r2SCAN+rVV10 gives Fr2NaGdCl6 (space group Fm-3m) a local magnetic moment on Gd of 6.94 μ_B.

rev-vdW-DF2 predicts that γ′-trinickel aluminide (space group Pm-3m) has a heat of formation of -0.44 eV atom⁻¹. In experiments on it, the formation enthalpy is -37.6 kcal/mol (Cu3Au type).